First-principles data

| formula | symmetry | theory | result | experiment |
|---|---|---|---|---|
| Ca5Cr3O12 | Pnma | r²SCAN+U | formation energy relative to the convex hull 13 meV atom⁻¹; density of states at the Fermi level 0.27 per eV per atom; unenhanced Sommerfeld coefficient γ 12.6 mJ/(mol K²); density 3.30 g/cm^3 | - |
| orthorhombic CuGaNb | Amm2, orthorhombic | DFT-r2SCAN | formation energy relative to the convex hull 51 meV atom⁻¹; cohesion energy 4.66 eV atom⁻¹; density of states at the Fermi level 0.36 per eV per atom; unenhanced Sommerfeld coefficient γ 2.55 mJ/(mol K²); density 8.72 g/cm^3 | - |
| orthorhombic HfSiTa2 | Cmcm, orthorhombic | DFT-r2SCAN | formation energy relative to the convex hull 55 meV atom⁻¹; cohesion energy 7.24 eV atom⁻¹; density of states at the Fermi level 0.54 per eV per atom; unenhanced Sommerfeld coefficient γ 5.12 mJ/(mol K²); density 13.21 g/cm^3; spin-orbit-corrected formation energy per atom -0.512 eV atom⁻¹ | - |
| monoclinic CaP3 | C2/m, monoclinic | DFT-r2SCAN | formation energy relative to the convex hull 0.0 meV atom⁻¹; cohesion energy 3.81 eV atom⁻¹; density of states at the Fermi level 0.013 per eV per atom; unenhanced Sommerfeld coefficient γ 0.12 mJ/(mol K²); density 2.72 g/cm^3 | - |
| orthorhombic Bi2CaO8Ta | Cmmm, orthorhombic | DFT-r2SCAN | formation energy relative to the convex hull 96 meV atom⁻¹; cohesion energy 5.10 eV atom⁻¹; density of states at the Fermi level 0.15 per eV per atom; unenhanced Sommerfeld coefficient γ 4.3 mJ/(mol K²); density 7.68 g/cm^3; spin-orbit-corrected formation energy per atom -1.908 eV atom⁻¹ | - |
| Ir2GaB | Cmcm | DFT-r2SCAN | formation energy relative to the convex hull 37 meV atom⁻¹; cohesion energy 6.15 eV atom⁻¹; density of states at the Fermi level 0.27 per eV per atom; unenhanced Sommerfeld coefficient γ 2.52 mJ/(mol K²); density 15.59 g/cm^3; spin-orbit-corrected formation energy per atom -0.301 eV atom⁻¹ | - |
| tetragonal CaZn3Zr2 | P4/mmm, tetragonal | DFT-r2SCAN | formation energy relative to the convex hull 36 meV atom⁻¹; cohesion energy 3.24 eV atom⁻¹; density of states at the Fermi level 0.34 per eV per atom; unenhanced Sommerfeld coefficient γ 4.86 mJ/(mol K²); density 5.80 g/cm^3 | - |
| cubic Ge6Hf4Rh7 | Im-3m, cubic | DFT-r2SCAN | formation energy relative to the convex hull 0.0 meV atom⁻¹; cohesion energy 5.97 eV atom⁻¹; density of states at the Fermi level 0.30 per eV per atom; unenhanced Sommerfeld coefficient γ 11.9 mJ/(mol K²); density 11.61 g/cm^3; spin-orbit-corrected formation energy per atom -0.865 eV atom⁻¹ | - |
| tetragonal B2InRh5Zr2 | P4/mbm, tetragonal | DFT-r2SCAN | formation energy relative to the convex hull 30 meV atom⁻¹; cohesion energy 6.15 eV atom⁻¹; density of states at the Fermi level 0.41 per eV per atom; unenhanced Sommerfeld coefficient γ 9.6 mJ/(mol K²); density 9.84 g/cm^3 | - |
| full-Heusler Ni2HfSn | Fm-3m | DFT-r2SCAN | formation energy relative to the convex hull 71 meV atom⁻¹; cohesion energy 5.21 eV atom⁻¹; density of states at the Fermi level 0.47 per eV per atom; unenhanced Sommerfeld coefficient γ 4.44 mJ/(mol K²); density 11.4 g/cm^3; spin-orbit-corrected formation energy per atom -0.474 eV atom⁻¹ | Sommerfeld coefficient = 6.36 mJ/(mol K²) (Heusler), density = 11.35 g/cm³ (AlCu2Mn type, powder, X-ray density) |
| monoclinic C3Cr2Y2 | C2/m, monoclinic | DFT-r2SCAN | formation energy relative to the convex hull 29 meV atom⁻¹; cohesion energy 5.75 eV atom⁻¹; density of states at the Fermi level 0.38 per eV per atom; unenhanced Sommerfeld coefficient γ 6.23 mJ/(mol K²); density 5.51 g/cm^3 | - |
| UCo | I213 | DFT-r2SCAN | formation energy relative to the convex hull 0.0 meV atom⁻¹; cohesion energy 5.22 eV atom⁻¹; density of states at the Fermi level 0.84 per eV per atom; unenhanced Sommerfeld coefficient γ 3.94 mJ/(mol K²); density 16.09 g/cm^3; spin-orbit-corrected formation energy per atom -0.173 eV atom⁻¹ | density = 15.37 g/cm³ (body-centered cubic) |